## Zr$_3$Nb$_2$MoO (space group Fd$\bar{3}$m, no. 227), spin-orbit: if heavy
linear response in r2SCAN results
r2SCAN e-ph coupling parameter λ (incl. SOC correction, if any): 0.48